Computed values

Calculations on AcOsH5 (space group Cmcm) with r2SCAN yield a conduction-band effective mass of 0.81 mₑ.
Calculations on Li2Mg2(SO4)3 (space group Pbcn) with r²SCAN shifted to the HSE06 gap yield a static refractive index n(0) of 1.54, a high-frequency relative permittivity of 2.36, a n at 589 nm of 1.55, a long-wavelength refractive-index anisotropy of 0.006, a Δn at 589 nm of 0.006 and an Abbe number of 91.
With r²SCAN+D3(BJ)-ATM, we obtain for ordered Hf0.5Ti0.5O2 (space group I-4m2) a volume per atom of 12.6 Å3/atom.
With r2SCAN, we obtain for Sr2TiO(PO4)2 (space group Cc) a one-dimensional r.m.s. amplitude of vibration of strontium atoms at 298 K of 0.095 angstrom, a one-dimensional r.m.s. amplitude of vibration of titanium atoms at 298 K of 0.068 angstrom, a one-dimensional r.m.s. amplitude of vibration of phosphorus atoms at 298 K of 0.067 angstrom and a one-dimensional r.m.s. amplitude of vibration of oxygen atoms at 298 K of 0.092 angstrom.
With r²SCAN+U, we obtain for BaMnF6 (space group R-3m) a VBM offset between the two spin channels of 0.08 eV and a conduction band edge splitting ΔE_c between spin channels of 0.69 eV.
With r²SCAN+rVV10, we obtain for Ag2CrCl6 (space group P-1) (remark: the magnetic order is undecided) a net magnetic moment μ of 0.00 Bohr magnetons per atom.
Calculations on MgTi3C2 (space group P6_3/mmc) with r2SCAN yield a formation energy of -0.72 eV per atom.
Calculations on ZnSnCl6 (space group R-3) with PET-MAD-S 1.6+D3(BJ) (machine-learned potential) yield a volume per atom of 22.4 Å3/atom.